crystal	space group	theory	result
La2NiSb2	P63/mmc	r2SCAN+rVV10	reflectance (450 nm) 38 %; reflectance (550 nm) 39 %; reflectance (633 nm) 45 %; reflectance (650 nm) 46 %
CoRh2Pt5	Fmmm	r²SCAN	field gradient Vzz (Co) -1.79 ×10²¹ V/m²; field gradient's asymmetry (Co) 0.72; quadrupole coupling size (Co) 18.2 MHz; highest NQR line (Co) 3.69 MHz; field gradient Vzz (Rh) 1.01 ×10²¹ V/m²